Simulation summary

crystal & space group & theory & remark & result \\
\hline
Ag2C2N2SeS & Pm & PET-MAD-S 1.6 (machine-learned potential) & without LO-TO splitting & top optical phonon 2125 cm⁻¹ \\
ZnTiNb$_2$O$_8$ & P2 & G0W0 with spin-orbit coupling & - & calculated band gap 4.3 eV \\
hexagonal rhenium(0001) on tetragonal Ba$_2$ZrO$_4$(110) & - & r²SCAN+rVV10 & - & shortest distance across 2.13 Å; interface dipole 2.28 eV \\
AuCa2SrN & #123 & r2SCAN meta-GGA & - & reflectance (450 nm) 28 %; reflectance (550 nm) 14 %; reflectance (633 nm) 21 %; reflectance (650 nm) 22 % \\
VMo$_5$Al$_2$ & P-4m2 & r2SCAN meta-GGA & - & elastic constant (C11) 442 GPa; elastic constant (C12) 122 GPa; elastic constant (C13) 125 GPa; elastic constant (C33) 426 GPa; elastic constant (C44) 111 GPa; elastic constant (C66) 106 GPa \\
RbTlMoO$_4$ & P2$_1$/m & HSE06 hybrid DFT & - & calculated least direct gap 4.42 eV; calculated band gap with spin-orbit coupling 4.01 eV; calculated least direct gap with spin-orbit coupling 4.20 eV \\
SrLaCuSi$_3$ & Fmmm & r2SCAN meta-GGA & - & elastic constant (C44) 54.7 GPa; elastic constant (C55) 68.5 GPa; elastic constant (C66) 54.7 GPa \\
Cu4AuZn4 & I4/mmm & r2SCAN meta-GGA & - & electrons per atom (filled shells, Cu 3d) 9.8; band centre from the Fermi level (filled shells, Cu 3d) -3.16 eV; electrons per atom (filled shells, Au 5d) 9.8; band centre from the Fermi level (filled shells, Au 5d) -5.33 eV; electrons per atom (filled shells, Zn 3d) 10; band centre from the Fermi level (filled shells, Zn 3d) -7.85 eV \\